DFT results

compound  symmetry  functional  cell volume V [Å³]  number of atoms in the cell  volume per atom [Å³]
Al1 Ga3 P4  P-43m  DFT-PBEsol  161.5  8  20.19